Calculated properties

DFT-LDA gives Fe2Pd2Al (space group R-3m) a net magnetization of 1.10 μB per atom.